With r2SCAN meta-GGA, we obtain for Bi6O8S (R-3) an electron Fröhlich coupling constant of 1.68, an electron polaron binding energy of 77 meV, an electron-polaron mass m$_{pol}$ of 0.70 m₀, a valence-band Fröhlich constant of 3.32, a polaron binding energy E$_{p}$ (holes) of 154 meV and a hole-polaron mass m$_{pol}$ of 4.2 m₀. Calculations on triclinic C$_{5}$H$_{5}$N$_{2}$NaO$_{4}$ (P$\bar{1}$) with r2SCAN+rVV10 and r2SCAN yield an electron Fröhlich coupling constant of 9.24, a valence-band Fröhlich constant of 5.64 and an average LO phonon energy of 41 meV. With r2SCAN+rVV10 and r2SCAN, we obtain for pyrite-type CdSe$_{2}$ an electron Fröhlich coupling constant of 0.885, an electron polaron binding energy of 16 meV, an electron-polaron mass m$_{pol}$ of 0.53 m₀, a valence-band Fröhlich constant of 1.01, a polaron binding energy E$_{p}$ (holes) of 19 meV and a hole-polaron mass m$_{pol}$ of 0.60 m₀. With r2SCAN meta-GGA, we obtain for monoclinic SiPN$_{3}$ (P2$_{1}$) an electron Fröhlich coupling constant of 1.33, an electron polaron binding energy of 160 meV, an electron-polaron mass m$_{pol}$ of 1.1 m₀, a valence-band Fröhlich constant of 1.99, a polaron binding energy E$_{p}$ (holes) of 235 meV and a hole-polaron mass m$_{pol}$ of 2.8 m₀. With r2SCAN meta-GGA, we obtain for monoclinic Ca$_{2}$Ta$_{2}$O$_{7}$ (calcium pyrotantalate) (C2/m) an electron Fröhlich coupling constant of 5.89, a valence-band Fröhlich constant of 4.21, a polaron binding energy E$_{p}$ (holes) of 309 meV and an average LO phonon energy of 69 meV. Calculations on LaCuTeS (P21/c) with r2SCAN meta-GGA yield an electron Fröhlich coupling constant of 0.855, an electron polaron binding energy of 19 meV, an electron-polaron mass m$_{pol}$ of 0.49 m₀, a valence-band Fröhlich constant of 0.831, a polaron binding energy E$_{p}$ (holes) of 19 meV and a hole-polaron mass m$_{pol}$ of 0.50 m₀. With r2SCAN meta-GGA, we obtain for rhombohedral Sr$_{6}$HoSc(BO$_{3}$)$_{6}$ (R$\bar{3}$) an electron Fröhlich coupling constant of 6.23 and an average LO phonon energy of 56 meV. Calculations on tetragonal SrO$_{2}$ (strontium peroxide) (I4/mmm) with r2SCAN meta-GGA yield an electron Fröhlich coupling constant of 3.30, an electron polaron binding energy of 163 meV, an electron-polaron mass m$_{pol}$ of 1.3 m₀, a valence-band Fröhlich constant of 7.05 and an average LO phonon energy of 47 meV. With r2SCAN+rVV10 and r2SCAN, we obtain for tetragonal Mg$_{3}$CdTe$_{4}$ (P$\bar{4}$m2) an electron Fröhlich coupling constant of 0.523, an electron polaron binding energy of 15 meV, an electron-polaron mass m$_{pol}$ of 0.20 m₀, a valence-band Fröhlich constant of 1.10 and a polaron binding energy E$_{p}$ (holes) of 33 meV. Calculations on Y$_{3}$Ga$_{5}$O$_{12}$ garnet with r2SCAN meta-GGA yield an electron Fröhlich coupling constant of 1.50, an electron polaron binding energy of 108 meV, an electron-polaron mass m$_{pol}$ of 0.46 m₀, a valence-band Fröhlich constant of 5.09 and a polaron binding energy E$_{p}$ (holes) of 390 meV. With r2SCAN meta-GGA, we obtain for PbFCl-type calcium hydride chloride an electron Fröhlich coupling constant of 2.57, an electron polaron binding energy of 138 meV, an electron-polaron mass m$_{pol}$ of 1.1 m₀, a valence-band Fröhlich constant of 8.76 and an average LO phonon energy of 52 meV. Calculations on BaO (P63/mmc) with r2SCAN+rVV10 and r2SCAN yield an electron Fröhlich coupling constant of 2.49, an electron polaron binding energy of 122 meV, an electron-polaron mass m$_{pol}$ of 0.68 m₀ and an average LO phonon energy of 48 meV. With r2SCAN+rVV10 and r2SCAN, we obtain for antiperovskite Sr$_{3}$BiN an electron Fröhlich coupling constant of 0.786, an electron polaron binding energy of 25 meV, an electron-polaron mass m$_{pol}$ of 0.29 m₀, a valence-band Fröhlich constant of 0.838, a polaron binding energy E$_{p}$ (holes) of 27 meV and a hole-polaron mass m$_{pol}$ of 0.40 m₀. With r2SCAN meta-GGA, we obtain for β-Cd$_{2}$(OH)$_{3}$Cl an electron Fröhlich coupling constant of 2.38, an electron polaron binding energy of 88 meV, an electron-polaron mass m$_{pol}$ of 0.60 m₀, a valence-band Fröhlich constant of 5.68 and an average LO phonon energy of 36 meV. With r2SCAN meta-GGA, we obtain for triclinic AgZn$_{3}$GaS$_{5}$ (P1) an electron Fröhlich coupling constant of 0.495, an electron polaron binding energy of 20 meV, an electron-polaron mass m$_{pol}$ of 0.21 m₀, a valence-band Fröhlich constant of 1.32, a polaron binding energy E$_{p}$ (holes) of 54 meV and an average LO phonon energy of 40 meV. With r2SCAN+rVV10 and r2SCAN, we obtain for Zn2TeSe (P3m1) an electron Fröhlich coupling constant of 0.323, an electron polaron binding energy of 9.0 meV, an electron-polaron mass m$_{pol}$ of 0.14 m₀, a valence-band Fröhlich constant of 0.661, a polaron binding energy E$_{p}$ (holes) of 19 meV and a hole-polaron mass m$_{pol}$ of 0.71 m₀.